Computed values

We ran r2SCAN+rVV10 on tetragonal Ba₆Sb₃O₂ (I4/mmm) and found that its net spin moment is 0.00 μB/atom.

When tetragonal Mg₄MnTe₄Se (I-4) is calculated with r2SCAN+rVV10 and HSE06, the static dielectric constant is 7.3.

When the triclinic Nb₃O₂Br₂F₉ (001) surface (P-1) is calculated with r2SCAN+rVV10, the VBM depth below vacuum is 7.64 eV.

When a neutral La vacancy in monoclinic La₂NiRuO₆ (P2₁/c) (La-rich regime) is calculated with r2SCAN+U, the variation of the total magnetic moment is 3 μ_B.